{"compound": "Na2PuSbSe4", "space_group": "P2/m", "method": "r2SCAN+rVV10", "electron density-of-states effective mass [m_e]": 8.1, "conduction band effective density of states Nc at room temperature [cm⁻³]": 5.8e+20, "gap to the next-higher conduction band in the same spin channel [eV]": 0.00, "E_CBM(opposite spin) − E_CBM [eV]": 0.16, "mh* [m_e]": 14, "valence-band density-of-states effective mass [m_e]": 5.7}
{"compound": "IrNi2Rh", "space_group": "Pmm2", "method": "r2SCAN meta-GGA", "minimum nickel–iridium bond distance d_min [Å]": 2.49, "minimum nickel–rhodium bond distance d_min [Å]": 2.51}
{"compound": "Ga2Mn2Se5", "system": "2D slab, bilayer, 0° twist, Se over deeper-lying Se", "method": "r2SCAN+rVV10", "a [Å]": 3.865, "average nearest-neighbour interatomic distance [Å]": 2.471, "out-of-plane distance between the outermost atoms [Å]": 28.73, "interlayer separation d (center to center) [Å]": 15.97}
{"compound": "P6Sb4Se18", "space_group": "P2_1/c", "system": "H_{i} defect", "method": "DD-RSH-CAM", "(+/-) charge transition level above the VBM [eV]": 1.43, "(+/-) charge transition level below the CBM [eV]": 0.79}
{"compound": "B6Ho2Re(010) surface", "space_group": "Pbam", "system": "B-terminated, with B beneath", "method": "r2SCAN meta-GGA", "WF [eV]": 4.71}
{"compound": "Hf2N2Ta", "space_group": "R3m", "method": "HSE06 hybrid DFT", "remark": "doubtful: it includes the strain energy of another functional's geometry", "ΔEf [eV/atom]": -1.17}
{"compound": "CoFe7", "space_group": "P-6m2", "method": "r2SCAN meta-GGA", "atomic volume [Å3/atom]": 9.9}
{"compound": "Ga2Ge2Lu", "space_group": "I4/mmm", "method": "PET-OMAD-S (machine-learned potential)", "atomic volume [Å3/atom]": 19.8}
{"compound": "Ru3Te5", "space_group": "Pmn21", "method": "r2SCAN+rVV10", "ΔEf [eV/atom]": -0.30}
{"compound": "As2Mg2PSbSi2", "space_group": "C2", "system": "+1.5% (001) biaxial strain", "method": "HSE06 hybrid DFT", "calculated band gap Eg [eV]": 1.60}
{"compound": "Al5HfNi2", "space_group": "I4/mmm", "method": "r2SCAN meta-GGA", "average Bader volume of Hf [Å³]": 16.9, "average Bader volume of Ni [Å³]": 19.9, "average Bader volume of Al [Å³]": 11.5}
{"compound": "NiO12Re2Sr4", "space_group": "R-3m", "method": "r2SCAN+U", "electric field gradient Vzz at Ni [×10²¹ V/m²]": -0.109, "asymmetry parameter η of the Ni EFG tensor": 0.00, "Ni quadrupolar coupling constant CQ (absolute value) [MHz]": 0.429, "highest nuclear quadrupole resonance frequency of nickel [MHz]": 0.214, "electric field gradient Vzz at Re [×10²¹ V/m²]": 3.79, "asymmetry parameter η of the Re EFG tensor": 0.00}
{"compound": "NaAu(IO3)4", "space_group": "P21/c", "method": "r2SCAN meta-GGA", "energy separation between the two highest valence bands [eV]": 0.00}
{"compound": "Mg2S5V3", "space_group": "P-3m1", "method": "PBEsol+DMFT at 600 K", "magnetic-ion character at the poorer band edge in DMFT, set to 0 if gapless or if a wide band determines the gap [%]": 87}
{"compound": "CGeTa2", "space_group": "P6_3/mmc", "method": "PET-OMat-S (machine-learned potential)", "shear modulus (VRH average) [GPa]": 107.9, "isotropic Young's modulus in the Voigt–Reuss–Hill (VRH) scheme [GPa]": 275.8, "C11 [GPa]": 310.9, "C12 [GPa]": 132.9, "C13 [GPa]": 158.4, "C33 [GPa]": 352.6}
{"compound": "Cu2O4W(001) surface", "space_group": "P-1", "system": "terminated by a half-occupied layer of Cu, with CuO beneath", "method": "r2SCAN meta-GGA", "surface energy per unit area [J/m2]": 0.34}
{"compound": "NiIrZnSn", "space_group": "F-43m", "method": "r2SCAN meta-GGA", "nickel 3d density of states at the Fermi energy per eV per nickel atom": 0.84, "iridium 5d density of states at the Fermi energy per eV per iridium atom": 0.74, "zinc 3d density of states at the Fermi energy per eV per zinc atom": 0.010, "tin 5s density of states at the Fermi energy per eV per tin atom": 0.049, "tin 5p density of states at the Fermi energy per eV per tin atom": 0.37}
{"compound": "Cs2P2S6", "space_group": "Immm", "method": "r2SCAN+rVV10", "bulk-to-shear modulus ratio": 1.78, "longitudinal sound velocity [km/s]": 2.68, "shear-wave speed cs [km/s]": 1.52, "vm [km/s]": 1.69, "Debye characteristic temperature [K]": 163, "theoretical minimum κL [W/m-K]": 0.33}
{"compound": "MgRh6As4", "space_group": "P-6m2", "method": "r2SCAN meta-GGA", "frequency-pressure slope of the highest phonon mode [cm-1/GPa]": 3.0, "Grüneisen parameter γi of the highest-wavenumber mode": 2.03, "minimum mode Grüneisen parameter for frequencies at or above 50 cm-1": 1.6, "elastic bulk modulus [GPa]": 190}
{"compound": "Ca2Ge2Pd3", "space_group": "C2/m", "method": "r2SCAN meta-GGA", "DOS at EF [per eV per atom]": 0.26}
{"compound": "Lu17Al6WO36", "space_group": "P1", "method": "r2SCAN meta-GGA", "remark": "the magnetic order is undecided", "net spin moment [μB/atom]": 0.05}
{"compound": "MoO5Y2", "space_group": "Pnma", "method": "r2SCAN+U", "electric field gradient Vzz at Y [×10²¹ V/m²]": 6.73, "asymmetry parameter η of the Y EFG tensor": 0.40, "electric field gradient Vzz at Mo [×10²¹ V/m²]": 10.2, "asymmetry parameter η of the Mo EFG tensor": 0.16, "Mo quadrupolar coupling constant CQ (absolute value) [MHz]": 5.44, "highest nuclear quadrupole resonance frequency of molybdenum [MHz]": 1.62}
{"compound": "AlGaMgSe2Te2", "space_group": "C2", "method": "r2SCAN+rVV10 and r2SCAN", "frequency of the strongest IR mode [1/cm]": 259, "IIR of the strongest band [km/mol]": 366, "total infrared absorption intensity [km/mol]": 1903, "highest infrared-active longitudinal optical mode frequency [1/cm]": 374}
{"compound": "CsNpTe3Zn", "space_group": "Cmcm", "method": "r2SCAN+rVV10", "unsigned on-site spin magnetic moment (Np, w/ SOC) [Bohr magnetons]": 3.69, "net spin moment with SOC [μB per formula unit]": 3.88}